Compound, Space group, Functional, Remark, Pugh ratio (K/G), Longitudinal wave speed cL [km/s], Speed of sound (transverse waves) [km/s], Mean sound velocity vm [km/s], T_Debye [K], Minimum phonon thermal conductivity [W/m·K], experiment
Cs2TiF6, P-3m1, r²SCAN, -, 2.09, 3.14, 1.69, 1.89, 213, 0.52, -
β-Ga2O3, -, r²SCAN, -, 2.29, 6.98, 3.67, 4.10, 557, 1.7, Debye temperature = 738 K
Al3Th, P6_3/mmc, r²SCAN, "metallic, and in good metals electrons carry most of the heat", 1.93, 4.97, 2.75, 3.06, 329, 0.76, -
La4Sc2Y5, C2/m, r²SCAN, "metallic, and in good metals electrons carry most of the heat", 2.30, 3.29, 1.73, 1.93, 178, 0.36, -
Fe6PdPt5, Immm, r²SCAN, "metallic, and in good metals electrons carry most of the heat", 2.50, 4.78, 2.44, 2.74, 339, 0.93, -
NbMn2, P63/mmc, r²SCAN, "metallic, and in good metals electrons carry most of the heat", 1.12, 5.66, 3.61, 3.97, 483, 1.2, -
CuCrTe4, P2/m, r2SCAN+rVV10, "metallic, and in good metals electrons carry most of the heat", 1.56, 3.24, 1.90, 2.11, 211, 0.44, -
HfGeS4, Cmc21, r2SCAN+rVV10, -, 1.41, 3.65, 2.21, 2.44, 261, 0.58, -
Ba2F8Sr, C2/m, r²SCAN, -, 2.29, 4.29, 2.25, 2.52, 300, 0.78, -
Ge7F16, Cc, r2SCAN+rVV10, -, 1.77, 3.22, 1.83, 2.04, 249, 0.65, -
Mg3(PO4)2·8H2O, C2/m, r2SCAN+rVV10, -, 1.56, 6.43, 3.78, 4.19, 628, 2.0, -
Sr4Cu3Al, Pmm2, r²SCAN, "metallic, and in good metals electrons carry most of the heat", 2.56, 3.28, 1.66, 1.86, 179, 0.38, -
HfP4ScY2, P2/m, r²SCAN, "metallic, and in good metals electrons carry most of the heat", 1.42, 6.24, 3.76, 4.16, 453, 1.0, -
B2BaO6Pt, R-3, r²SCAN, -, 2.98, 5.39, 2.59, 2.91, 374, 1.1, -
LiGe3P3, Pmc21, r²SCAN, -, 1.61, 4.37, 2.55, 2.83, 306, 0.70, -
TiPd2In2, Pmmn, r²SCAN, "metallic, and in good metals electrons carry most of the heat", 3.04, 4.44, 2.12, 2.39, 266, 0.68, -
BiGe2O8Zr, I-4m2, r²SCAN, "metallic, and in good metals electrons carry most of the heat", 2.46, 6.54, 3.36, 3.76, 483, 1.4, -
AsF10H2Tl, P2_1/c, r2SCAN+rVV10, -, 2.81, 2.84, 1.40, 1.57, 205, 0.61, -
CdLi2Pb, Fm-3m, r²SCAN, "metallic, and in good metals electrons carry most of the heat", 2.43, 2.82, 1.45, 1.63, 180, 0.44, -
BeF4Yb, P2_1/c, r²SCAN, -, 2.28, 4.50, 2.37, 2.65, 347, 1.0, -
Cs2KCrF6, Fm-3m, r2SCAN+U, -, 1.99, 3.99, 2.19, 2.44, 276, 0.67, -
Mo15W, Cmmm, r²SCAN, "metallic, and in good metals electrons carry most of the heat", 2.11, 6.47, 3.49, 3.89, 463, 1.2, -
ErH3, Fm-3m, r²SCAN, "metallic, and in good metals electrons carry most of the heat", 3.15, 4.19, 1.98, 2.23, 330, 1.1, -
GaIn5Mg4, P-1, r²SCAN, "metallic, and in good metals electrons carry most of the heat", 3.01, 3.55, 1.70, 1.92, 202, 0.48, -
TlLuGeS3, P21/m, r2SCAN+rVV10, -, 1.81, 3.21, 1.81, 2.01, 204, 0.44, -
LiAsF6·3H2O, P6_3mc, r2SCAN+rVV10, -, 1.87, 3.94, 2.20, 2.45, 348, 1.1, -
HfIn5Ti4, P4/mmm, r²SCAN, "metallic, and in good metals electrons carry most of the heat", 1.64, 4.66, 2.70, 3.00, 331, 0.77, -
CGa2OSc6, Fm-3m, r²SCAN, "metallic, and in good metals electrons carry most of the heat", 1.26, 7.26, 4.50, 4.97, 575, 1.4, -
Ba5N6Ti2, P-1, r²SCAN, -, 2.03, 4.39, 2.39, 2.67, 292, 0.69, -
Ca2Cu3Zn2, C2/m, r²SCAN, "metallic, and in good metals electrons carry most of the heat", 2.47, 4.22, 2.16, 2.42, 272, 0.68, -
Al3GaY2, Pmm2, r²SCAN, "metallic, and in good metals electrons carry most of the heat", 1.29, 6.01, 3.71, 4.09, 443, 0.99, -
CaY2RhO6, P21/c, r²SCAN, -, 2.51, 6.51, 3.32, 3.72, 477, 1.4, -